First-principles data

ordered Na2.5Li0.5NiCO7P (Pm) by r2SCAN+U => energy above hull 13 meV/atom, density 3.13 g/cm³
K2U3O8(TeO3)2 (P-1) by HSE06 => electronic permittivity 3.41, refractive index 1.85, birefringence 0.250, reflectance below the gap 0.088, electronic polarisability 38.1 Å³ per formula unit
trigonal GaAsO4(01-12) on a monoclinic ScTaO4(110) substrate, lattice match 2 by r2SCAN+rVV10 with HSE06 band edges => valence offset (film less substrate) -0.952 eV, conduction offset (film less substrate) -1.43 eV
double perovskite Ca2CoReO6 by r2SCAN+U => volume 12 Å³ per atom
MgGaAs (C2) by LDA => density of states within about 0.2 eV of the Fermi level 0.018 states/eV per atom
VMo2Si (Ama2) by r²SCAN => shear modulus 142 GPa, Young's modulus 359 GPa, Poisson ratio 0.26, density 8.07 g/cm³, hydrostatic bulk modulus 249 GPa, universal anisotropy index 0.09
Mo3Mn (Pm-3n) by r²SCAN => energy of formation 0.1 eV per atom
YPSe3S (P-1) by r2SCAN+rVV10 => energy of formation -1.0 eV per atom
NiB4 (R-3m), +1.6% biaxial strain in the (0001) plane by PET-OMat-S (machine-learned potential) => volume 7 Å³ per atom
ScCuGe (P-62m) by r²SCAN => mean energy of a set of vacancies 1.69 eV
NaO3 (P2_1), 20 GPa by r²SCAN => mean distance to the nearest neighbour 1.537 Å, shortest distance from O to its first shell of neighbours 1.324 Å, longest distance from O to its first shell of neighbours 1.343 Å
Rh2PtInB (P4/mmm) by r²SCAN => colour CIELAB (L*) 82, colour CIELAB (a*) -5, colour CIELAB (b*) 6, colour CIELAB (C*) 7
NpPu3S4 (Pm-3m) by HSE06 => calculated band gap 0.0 eV
Rb6SnBr8 (R-3) by HSE06 => calculated least direct gap 4.35 eV, calculated band gap with spin-orbit coupling 4.13 eV, calculated least direct gap with spin-orbit coupling 4.21 eV
Mg4ZrN4 (P-1) by HSE06 => calculated band gap 2.4 eV
FeSe2 (Pa-3), H interstitial defect by HSE06 => transition level above valence band (+1/0) 1.57 eV, transition level below conduction band (+1/0) 0.01 eV
HgS (P6_3mc) by r²SCAN => density 7.42 g/cm³, energy above competing phases 31 meV/atom, cohesive energy 1.92 eV/atom, states at Fermi level 0.00 per eV per atom [measured: HgS (phase not stated): cohesive energy 398.3 kJ/mol (enthalpy of atomisation at 298 K); HgS (trigonal, red, P3121): density 8.1 g/cm³ (293 K)]
VFe2Pt3 (P4/mmm) by r²SCAN => volume 14 Å³ per atom
SrAu2In6 (P4/mmm) by r²SCAN => field gradient Vzz (Sr) 3.87 ×10²¹ V/m², field gradient's asymmetry (Sr) 0.00, quadrupole coupling size (Sr) 28.5 MHz, highest NQR line (Sr) 4.75 MHz
MnZrO3 (P6_3cm) by r2SCAN+U => energy above hull 10 meV/atom, density 5.28 g/cm³
YRu2GaC (Cmcm) by r²SCAN (remark: metallic, and in good metals electrons carry most of the heat) => bulk over shear modulus 3.01, longitudinal sound speed 5.54 km/s, transverse sound speed 2.66 km/s, mean sound speed 2.99 km/s, Debye temperature 356 K, minimum lattice thermal conductivity 0.97 W/(m K)
RbMo3Se3 (P63/m) by HSE06 + spin-orbit coupling => undoped Seebeck coefficient with scattering by density of states (300 K) -15 μV/K, undoped Seebeck coefficient with scattering by density of states (600 K) -8 μV/K, undoped Seebeck coefficient with scattering by density of states (900 K) -5 μV/K
SrRuSbO6 (P312), evaluated at temperature T = 600 K by r²SCAN => lattice thermal conductivity 3.9 W/(m K), isotopically pure lattice thermal conductivity 3.9 W/(m K), lattice thermal conductivity in 100 nm grains 3.2 W/(m K), lattice thermal diffusivity 1.5 mm²/s, isochoric heat capacity 2.69 MJ/(m³ K), heat capacity weighted anharmonic linewidth percent of frequency 2.7
La8PtAu2 (C2/m) by r²SCAN => unscreened plasma energy of free electrons 2.34 eV, least unscreened plasma energy over polarisations 2.06 eV, lowest plasmon 10.87 eV, plasmonic quality −ε1/ε2 at 633 nm 0.53, sunlight absorbed by an opaque piece 34 %, daylight through a 10 nm film 23 %